When LiBiSe2 [R-3m] is calculated with DFT-r2SCAN, the electron effective mass in the ab plane is 0.17 mₑ and the conduction-band effective mass along c is 1.1 mₑ.